Calculations on CaCu2Sn (space group P63/mmc) with r²SCAN yield a real part of the relative permittivity at 633 nm of -4.9 and an imaginary relative permittivity (2nk) at 633 nm of 11.